Within r2SCAN+rVV10 shifted to the HSE06 gap, Cs1 Ge1 K1 S2 Te1 [C2/m] is found to have a refractive index at long wavelengths of 2.08, an electronic permittivity of 4.34, a refractive index at 589 nm of 2.19, a birefringence at long wavelengths of 0.254, a birefringence at 589 nm of 0.340 and an onset of direct absorption at 1 per μm of 2.78 eV.

Ca1 La2 Mo1 O6 [P21/c] was studied in r2SCAN+U shifted to the HSE06 gap, where its refractive index at long wavelengths equals 2.17, its electronic permittivity equals 4.69, its refractive index at 589 nm equals 2.28, its birefringence at long wavelengths equals 0.036, its birefringence at 589 nm equals 0.090 and its onset of direct absorption at 1 per μm equals 2.10 eV.

Within r2SCAN+rVV10 shifted to the HSE06 gap, Ba1 K4 P2 S8 [Ibam] is found to have a refractive index at long wavelengths of 2.01, an electronic permittivity of 4.04, a refractive index at 589 nm of 2.07, a birefringence at long wavelengths of 0.040, a birefringence at 589 nm of 0.052 and a Abbe number of 22.

C8H30N4O12P4 [P-1] was studied in r2SCAN+rVV10 shifted to the HSE06 gap, where its refractive index at long wavelengths equals 1.62, its electronic permittivity equals 2.63, its refractive index at 589 nm equals 1.64, its birefringence at long wavelengths equals 0.033, its birefringence at 589 nm equals 0.033 and its Abbe number equals 76.

Within r2SCAN+rVV10 shifted to the HSE06 gap, Fr2Ga2As2Se [C2/m] is found to have a refractive index at long wavelengths of 2.76, an electronic permittivity of 7.63, a refractive index at 589 nm of 3.25, a birefringence at long wavelengths of 0.255, a birefringence at 589 nm of 0.382 and an onset of direct absorption at 1 per μm of 1.53 eV.

Within r2SCAN shifted to the HSE06 gap, Ag1 Ga2 O6 V1 [C2/c] is found to have a refractive index at long wavelengths of 1.95, an electronic permittivity of 3.81, a refractive index at 589 nm of 2.01, a birefringence at long wavelengths of 0.059, a birefringence at 589 nm of 0.070 and a Abbe number of 22.

Co3 F12 Ni1 Tl2 [C2/m] was studied in r2SCAN+U shifted to the HSE06 gap, where its refractive index at long wavelengths equals 1.71, its electronic permittivity equals 2.92, its refractive index at 589 nm equals 1.80, its birefringence at long wavelengths equals 0.093, its birefringence at 589 nm equals 0.161 and its onset of direct absorption at 1 per μm equals 2.42 eV.

Sr2CoNbO6 [Fm-3m] was studied in r2SCAN+U shifted to the HSE06 gap, where its refractive index at long wavelengths equals 2.23, its electronic permittivity equals 4.95, its refractive index at 589 nm equals 2.30, its Abbe number equals 22, its onset of direct absorption at 1 per μm equals 3.94 eV and its computed onset above band gap equals 0.14 eV.

C5H13N3O5 [P21] was studied in r2SCAN+rVV10 shifted to the HSE06 gap, where its refractive index at long wavelengths equals 1.58, its electronic permittivity equals 2.50, its refractive index at 589 nm equals 1.60, its birefringence at long wavelengths equals 0.119, its birefringence at 589 nm equals 0.128 and its Abbe number equals 58.

Within r2SCAN shifted to the HSE06 gap, K2B12F12·4H2O [P-1] is found to have a refractive index at long wavelengths of 1.54, an electronic permittivity of 2.36, a refractive index at 589 nm of 1.55, a birefringence at long wavelengths of 0.008, a birefringence at 589 nm of 0.007 and a Abbe number of 56.

Within r2SCAN+rVV10 shifted to the HSE06 gap, C2H9B3Cl2N4 [P-1] is found to have a refractive index at long wavelengths of 1.64, an electronic permittivity of 2.68, a refractive index at 589 nm of 1.66, a birefringence at long wavelengths of 0.065, a birefringence at 589 nm of 0.067 and a Abbe number of 47.

Ge1 Ni1 S3 [Amm2] was studied in r2SCAN+rVV10 shifted to the HSE06 gap, where its refractive index at long wavelengths equals 2.36, its electronic permittivity equals 5.57, its refractive index at 589 nm equals 2.56, its birefringence at long wavelengths equals 0.372, its birefringence at 589 nm equals 0.447 and its onset of direct absorption at 1 per μm equals 2.34 eV.

Within r2SCAN shifted to the HSE06 gap, Ni1 Os1 Sb2 Ti2 [I-42d] is found to have a refractive index at long wavelengths of 4.27, an electronic permittivity of 18.2, a refractive index at 589 nm of 5.51, a birefringence at long wavelengths of 0.020, a birefringence at 589 nm of 0.120 and an onset of direct absorption at 1 per μm of 1.28 eV.

Within r2SCAN shifted to the HSE06 gap, PbCH5SBr3 [Pm] is found to have a refractive index at long wavelengths of 2.08, an electronic permittivity of 4.32, a refractive index at 589 nm of 2.24, a birefringence at long wavelengths of 0.103, a birefringence at 589 nm of 0.132 and an onset of direct absorption at 1 per μm of 2.57 eV.

Ba2ScPuO6 [P-1] was studied in r2SCAN shifted to the HSE06 gap, where its refractive index at long wavelengths equals 2.06, its electronic permittivity equals 4.26, its refractive index at 589 nm equals 2.11, its birefringence at long wavelengths equals 0.003, its birefringence at 589 nm equals 0.005 and its Abbe number equals 29.

Cs3 Np1 S6 Sc2 [C2/m] was studied in r2SCAN+rVV10 shifted to the HSE06 gap, where its refractive index at long wavelengths equals 2.36, its electronic permittivity equals 5.58, its refractive index at 589 nm equals 2.61, its birefringence at long wavelengths equals 0.236, its birefringence at 589 nm equals 0.454 and its onset of direct absorption at 1 per μm equals 1.66 eV.